With DFT-r2SCAN, we obtain for a neutral missing Si atom (site 2 of 3) in SnGe8Si3 in Pmm2 (supercell size: 24 atoms) an average displacement of first-nearest-neighbor atoms away from the defect site of -0.140 Å and a maximum change in position of a host atom of 1.092 Å.
Calculations on ZnPd8Ni2 in C2/m with r2SCAN + SOC yield an orbital magnetic moment of nickel with spins along the b axis of 0.070 Bohr magnetons.
With DFT-r2SCAN, we obtain for the BiSc2Se(10-11) surface in P-6m2 a specific surface energy of 0.86 J/m2.
With MS0, we obtain for Sn on a lattice site (14-fold site) in tungsten (W) in Pm-3n (1 of 32 replaced) (remark: doubtful: it includes the strain energy of another functional's geometry) a ΔE_sub of 1.73 eV.
Calculations on Al on Sn's site in Zn2SnO4 in Cmmm (in the growth that favours it most) with r2SCAN with HSE06 band edges yield a defect formation enthalpy with the Fermi energy at midgap of 1.69 eV.
With DFT-r2SCAN, we obtain for NiMn3Hf2 in R-3m a minimum manganese–nickel bond distance d_min of 2.50 Å and a minimum hafnium–manganese bond distance d_min of 2.92 Å.
Calculations on Tl2CoPuCe6 in Fm-3m with DFT-r2SCAN yield a theoretical bandgap energy of 0.00 eV.
Calculations on V3Cu5TlO13 in P-1 with r2SCAN+U yield a zz component of the Tl electric-field-gradient tensor in its principal axis system of -2.96 ×10²¹ V/m² and a quadrupole asymmetry parameter for thallium of 0.67.
With Boltzmann equation in r2SCAN+U, we obtain for WV2O6 in P4_2/mnm a wave-like tunneling fraction of the lattice thermal conductivity at 300 K from the Boltzmann transport equation with r2SCAN+U of 5.60 % and a mean relative phonon linewidth at 300 K (r2SCAN+U) of 1.9 %.
With DFT-r2SCAN, we obtain for LiPr2(CN2)2F3 in C2/c a compression modulus of 103 GPa.
With DFT-r2SCAN, we obtain for the A15 Ta3Sb(100) surface (terminated by a half layer of Ta over Ta2Sb) a work function of 3.85 eV.
Calculations on AlZnPSe in R3m with DFT-r2SCAN yield an rms thermal displacement of Se atoms parallel to c at 298 K of 0.084 Å and a u_rms of Se perpendicular to c at 298 K of 0.092 Å.